Calculated properties

1. Mg2Ir3Zn3 (Amm2): vdW-DF2 (remark: doubtful: this method may have relaxed the cell to another structure than the given one) unit cell volume (16 atoms) 265.9 Å³, volume per atom 16.62 Å³
2. FeNi$_4$GaTe$_2$ (R3m): DFT (r2SCAN) unit cell volume (hexagonal axes, 24 atoms) 418.6 Å³
3. KAcSnO4 (I4mm): DFT (r2SCAN) conventional cell volume (14 atoms) 215.6 Å³
4. FeSiB (Cmcm): DFT (r2SCAN) unit cell volume (Z = 4) 119.6 Å³, volume per atom 9.970 Å³
5. Hf$_3$Au$_2$ (I4/mmm): WC unit cell volume 194.8 Å³, number of atoms in the cell 10, volume per atom 19.48 Å³
6. Pb$_2$HgSeTe$_2$ (I4mm): PET-OMat-S (machine-learned potential) cell volume V 389.0 Å³, number of atoms in the cell 12
7. SbScF$_6$ (R$\bar{3}$): WC volume of the conventional unit cell (hexagonal axes) 374.5 Å³, number of formula units Z 3
8. AgS$_2$ (Pa$\bar{3}$): hybrid DFT (HSE06) conventional cell volume (12 atoms) 239.6 Å³
9. Mo$_{10}$Si$_5$P (I422): DFT (r2SCAN) volume of the conventional unit cell 451.8 Å³, number of atoms in the cell 32, volume per atom 14.12 Å³
10. Ba$_2$SrBiO$_6$ (P$\bar{3}$1c): DFT (r2SCAN) volume of the conventional unit cell 389.0 Å³, number of atoms in the cell 20
11. TiSnTe$_4$ (Cmc2$_1$): r²SCAN+rVV10 unit cell volume 730.4 Å³, number of formula units Z 4, volume per atom 30.43 Å³
12. Sc$_2$Au$_3$P$_4$ (P$\bar{1}$): r²SCAN+rVV10 unit cell volume 1394 Å³, number of formula units Z 8
13. CsPt$_2$Se$_3$ (R$\bar{3}$m): DFT-PBE unit cell volume (hexagonal axes) 1081 Å³, number of atoms in the cell 36, volume per atom 30.03 Å³
14. ordered AuIn$_{0.5}$Al$_{0.5}$Se$_2$ (I$\bar{4}$): DFT (r2SCAN) unit-cell volume 414.4 Å³, number of atoms in the cell 16
15. IrNi$_3$CuAl$_5$ (P4mm): DFT-PBEsol unit cell volume (10 atoms) 123.2 Å³
16. NaYSSe (R3m): DFT (r2SCAN) unit cell volume (hexagonal axes, Z = 3) 288.2 Å³
17. GeBi$_2$Te$_4$ (R3m): DFT (LDA) unit cell volume (hexagonal axes) 645.2 Å³, number of formula units Z 3
18. Ga$_2$InN$_2$As (P3m1): r²SCAN+D3(BJ) cell volume 97.08 Å³, number of atoms in the cell 6
19. As$_4$S$_3$ (R3): DFT (r2SCAN) cell volume (hexagonal axes, Z = 3) 515.6 Å³
20. tetragonal GeScInSe4 (I-4m2, No. 119): MACE-MPA-0 (machine-learned potential) unit cell volume 346.1 Å³, number of atoms in the cell 14
21. SrCu$_2$SiS$_4$ (I$\bar{4}$2m): PET-OMat-S (machine-learned potential) conventional cell volume (16 atoms) 321.2 Å³, volume per atom 20.07 Å³
22. Zn$_2$GaAl$_3$O$_8$ (Cm): DFT (LDA) cell volume V 274.7 Å³, number of formula units Z 2, volume per atom 9.810 Å³
23. NbNiSi (Pnma): DFT-PBE volume of the conventional unit cell (Z = 4) 163.9 Å³
24. CsCe(CN$_2$)$_2$ (C2/c): DFT (r2SCAN) unit cell volume (Z = 4) 633.6 Å³